First-principles data

r²SCAN run on In2AlN3 (Cmc21), neutral N vacancy, site 8b at 0.15 0.18 0.6, N-rich finished: unrelaxed formation energy = 2.22 eV
r²SCAN+rVV10 run on hexagonal Ti2AlC(0001) covered by orthorhombic ScSi(111) finished: work of separation = 3.46 J/m², shortest distance across = 2.56 Å, contact potential = -0.703 eV
r²SCAN run on Dy6TmS8 (Fm-3m) (remark: 4f moments left out) finished: net magnetic moment = 0.00 μB per atom
r²SCAN+rVV10 run on P63/mmc Ru(0001) on P63/mmc CaIn2P2(0001) (remark: this method failed a lab check: work of separation) finished: work of separation = 2.71 J/m²
HSE06 run on Ge2O3 (R-3c) finished: static dielectric constant = 7.5
r²SCANh run on ZnSc2O4 (C2/m) finished: calculated band gap = 4.30 eV
r²SCAN run on Y2ZrO5 (Pnma) finished: volume = 11.8 Å³ per atom
r²SCAN+rVV10 with HSE06 band edges run on CuGa3As2Te2 (P-4m2), N-on-Te substitution, optimal growth conditions for forming the defect finished: formation energy with Fermi level at valence band top (charge 0) = 2.42 eV, formation energy with Fermi level at valence band top (charge -1) = 2.46 eV
r²SCAN run on Hf4CO (P2_1/c) finished: formation energy = -1.30 eV per atom
r²SCAN run on Sc4InSiC2 (P-6m2) finished: wavelength (dip in reflectance) = 420 nm, reflectance (dip in reflectance) = 37 %
r²SCAN+U+rVV10 run on CsMnRhCl6 (P312) finished: field gradient Vzz (Cs) = -9.08 ×10²¹ V/m², field gradient's asymmetry (Cs) = 0.00, quadrupole coupling size (Cs) = 0.753 MHz, highest NQR line (Cs) = 0.161 MHz, field gradient Vzz (Mn) = 1.11 ×10²¹ V/m², field gradient's asymmetry (Mn) = 0.00
r²SCAN run on TaNi5Zn4 (P4/mmm) finished: states at the Fermi level per eV per atom of its element (Ta 5d) = 0.85, states at the Fermi level per eV per atom of its element (Ni 3d) = 0.44, states at the Fermi level per eV per atom of its element (Zn 3d) = 0.009
r²SCAN run on CaAlGe2 (P-3m1) finished: states at the Fermi level = 0.074 per eV per atom
TASK run on In4Al3P4Sb3 (R3m) finished: calculated smallest direct gap = 0.418 eV
LDA run on Pt5ZnP (P4/mmm), at 5 GPa finished: calculated band gap = 0.00 eV
HSEsol run on AgInSeS (I212121) finished: volume = 25.4 Å³ per atom
r²SCAN run on MgZn3Al3 (P6_3/m) finished: formation energy = 0.04 eV per atom
GW (G0W0@r²SCAN) run on CaBi2O4 (C2/m) finished: calculated band gap = 3.28 eV
HSE06 run on h-boron nitride (P6_3/mmc), pair made of a N vacancy and an Al-on-B substitution finished: net spin moment (charge +1) = 0 μB, net spin moment (charge 0) = 1 μB
r²SCAN run on Sr8Ca2Mg (C2/m) finished: electrons outside the atoms per formula unit = 0.66
SCAN run on TaCr2B4 (Immm) finished: density of states within about 0.2 eV of the Fermi level = 0.641 states/eV per atom
r²SCAN run on Ag2AuGaF6 (C2/m) finished: elastic constant (C46) = -5.8 GPa
PET-OMat-S (machine-learned potential) run on Al2BP2As (I-4m2) finished: formation energy = -0.25 eV per atom
r²SCAN run on K2Hf3OF12 (R-3m) (remark: without LO-TO splitting) finished: highest zone-center phonon frequency = 687 cm⁻¹